Calculated properties

r2SCAN meta-GGA gives CaLaCrVO6 (Pc) an energy of formation of -3.09 eV/atom. r2SCAN meta-GGA predicts that CaCd3(CO3)4 (R32) has an energy of formation of -1.71 eV/atom. r2SCAN+rVV10 gives RbPaTe3 (P6_3/mmc) an energy of formation of -1.07 eV/atom. DFT (PBEsol) predicts that WTi2S6 (P-31m) has an energy of formation of -0.97 eV/atom. r2SCAN+U predicts that K3Ni2AsO6 (C2/m) has an energy of formation of -1.52 eV/atom. r2SCAN meta-GGA gives HfTa4Nb2 (Ama2) an energy of formation of 0.08 eV/atom. r2SCAN+U gives Ti2NbO5 (C2) an energy of formation of -3.01 eV/atom. r2SCAN meta-GGA predicts that Ti3Nb2Zn3 (Immm) has an energy of formation of -0.14 eV/atom. r2SCAN+rVV10 predicts that MgAuScSiS4 (C2/m) has an energy of formation of -1.13 eV/atom. DFT-LDA gives NbSiSb (P4/nmm) (remark: doubtful: it includes the strain energy of another functional's geometry) an energy of formation of -0.51 eV/atom. r2SCAN meta-GGA gives La31Ti (Pm-3m) an energy of formation of 0.02 eV/atom. DFT (PBEsol) predicts that CeAg2Cd (Fm-3m) has an energy of formation of -0.13 eV/atom. r2SCAN+SOC predicts that WRh5 (Amm2) has an energy of formation of -0.13 eV/atom. r2SCAN meta-GGA gives V2Fe5 (I4/mmm) an energy of formation of -0.07 eV/atom. AM05 predicts that TaCu5Au4 (C2/m) (remark: doubtful: it includes the strain energy of another functional's geometry) has an energy of formation of 0.00 eV/atom. r2SCAN meta-GGA predicts that HfZrOs2 (Fm-3m) has an energy of formation of -0.74 eV/atom. PET-MAD-S 1.6 (machine-learned potential) gives ZrAuLi2 (Pmm2) (remark: doubtful: it relaxed to a cell whose proportions differ from the given one's by over 8%) an energy of formation of -0.21 eV/atom. SevenNet-0 (machine-learned potential) predicts that NiZnAl (Pmmm) (remark: doubtful: it relaxed to a cell whose proportions differ from the given one's by over 8%) has an energy of formation of -0.37 eV/atom. r2SCAN meta-GGA gives LaY2SnC (P4/mmm) an energy of formation of -0.68 eV/atom. r2SCAN+rVV10 predicts that CsLiBeI4 (P21/m) has an energy of formation of -1.19 eV/atom. r2SCAN meta-GGA predicts that CsTlGe2F6 (C2/c) has an energy of formation of -2.39 eV/atom. r2SCAN+U predicts that KPu2O7 (Pm) has an energy of formation of -2.33 eV/atom. r2SCAN+U gives In3UI2Br6 (C2/m) an energy of formation of -1.05 eV/atom. DFT-LDA predicts that 2H-tantalum ditelluride (P6_3/mmc) has an energy of formation of -0.33 eV/atom. r2SCAN meta-GGA gives MgZn3Se4 (P-43m) an energy of formation of -0.99 eV/atom. DFT (PBE) gives neodymium ditelluride (NdTe2) (P4/nmm) an energy of formation of -1.26 eV/atom. r2SCAN meta-GGA gives Li4MgCdSn2 (P-4m2) an energy of formation of -0.38 eV/atom. r2SCAN+rVV10 gives TiS2I2 (C2/m) an energy of formation of -0.88 eV/atom. HSE06 hybrid DFT gives CaAgGa3 (I-4m2) an energy of formation of -0.37 eV/atom. r2SCAN+rVV10 gives La2NTe (P4/nmm) an energy of formation of -1.76 eV/atom. r2SCAN meta-GGA predicts that BaYSi4 (Pbam) has an energy of formation of -0.46 eV/atom. DFT (PBEsol) gives Nb3TiCN3 (P4mm) an energy of formation of -1.21 eV/atom.